Computed values

AlBN2 [P3m1, no. 156] by PET-MAD-S 1.6 (machine-learned potential) → unit cell volume (4 atoms) 32.83 Å³, volume per atom 8.208 Å³
cubic zinc(II) selenide by PBEsol → conventional cell volume (Z = 4) 179.2 Å³